La2Pt2Mg [C2/m] | SG4 | DOS near EF (about ±0.4 eV): 0.697 states/eV per atom